carbon diselenide (CSe$_2$) in #64, pressure: 0.5 GPa
functional: G0W0+BSE
binding energy of the lowest zero-momentum exciton: 1.562 eV

CuZnPtO4 in Imma
functional: r²SCAN
electron band mass: 2.00 m_e

Ba3B17O4 in Pmn21
functional: r²SCAN
shear modulus μ: 125 GPa
Young's modulus of elasticity: 294 GPa

Mn-Pd-Ag-Au compound Mn$_2$Pd$_3$Ag$_4$Au$_2$ in #12
functional: WC
density of electronic states g(E) within roughly 0.4 eV on either side of the Fermi level: 0.374 states/eV per atom
near-E$_F$ spin polarization: -25.76 %
maximum site-projected spin moment: 4.137 μ_B

Cr-Rh-Cu-Al compound CrRh$_4$CuAl$_2$ in #123
functional: r²SCAN
shear modulus μ: 96.4 GPa
Young's modulus of elasticity: 251 GPa
negative ratio of transverse to axial strain: 0.30
mass density: 9.16 g cm⁻³
incompressibility K: 212 GPa
Ranganathan–Ostoja-Starzewski anisotropy index: 0.76

Cs2KMn3F12 in C2/c
functional: HSE06
electronic part of the relative permittivity (ε$_{el}$): 2.28
n: 1.51
linear birefringence: 0.024
normal-incidence reflectivity from ε$_∞$: 0.041
clamped-ion polarisability: 21.3 Å³ per formula unit

francium potassium bromide Fr$_3$KBr$_4$ in #65, -1.5% strain applied along the [010] axis
functional: rSCAN
remark: doubtful
directionally averaged hole effective mass (harmonic mean): 1.347 m_e

Zr5Si2Bi in I4/mcm
functional: r²SCAN
mass density: 7.25 g cm⁻³
decomposition energy (negative if stable): -12 meV atom⁻¹
E$_{coh}$: 5.78 eV per atom
Fermi-level density of states: 0.77 per eV per atom

Sc-Fe-Cu compound Sc$_8$FeCu$_2$ in #12
functional: r²SCAN
remark: metallic, and in good metals electrons carry most of the heat
B/G: 1.90
longitudinal acoustic velocity: 5.42 km/s
transverse elastic wave velocity v$_t$: 3.01 km/s
Debye velocity: 3.35 km/s
Debye temperature: 368 K
minimal lattice thermal conductivity (k$_{min}$): 0.87 W m⁻¹ K⁻¹

Sc-Mn-Ni compound Sc$_3$MnNi$_8$ in #160
functional: r²SCAN
J$_s$: 0.40 T
DOS spin polarization at E$_F$: -46 %

hafnium zirconium nickel silicide Hf$_2$ZrNiSi$_4$ in #25
functional: PBEsol
calculated E$_g$: 0.0 eV

silver bismuth tin sulfide AgBiSnS$_3$ in #11, mobile electrons
functional: HSE06 + spin-orbit coupling
300 K Seebeck coefficient when doped to 1e+18 carriers per cubic centimeter: -541 μV K⁻¹
300 K Seebeck coefficient when doped to 1e+19 carriers per cubic centimeter: -344 μV K⁻¹
300 K Seebeck coefficient when doped to 1e+20 carriers per cubic centimeter: -160 μV K⁻¹
300 K Seebeck coefficient when doped to 1e+21 carriers per cubic centimeter: -64 μV K⁻¹